CaAl2TiO6 (#123) by MACE-MPA-0 (machine-learned potential) => cell volume V (10 atoms) 97.92 Å³